Au₂Al₂SSe₃ (space group C2); TASK; electron effective mass: 0.56 mₑ
Mg₂ZnF₆ (space group Pnnm); r2SCAN; Zn 3d electron count per atom (filled states): 10; DOS-weighted average of E − E_VBM over occupied Zn 3d states: -2.64 eV; F 2p electron count per atom (filled states): 5.8; DOS-weighted average of E − E_VBM over occupied F 2p states: -2.41 eV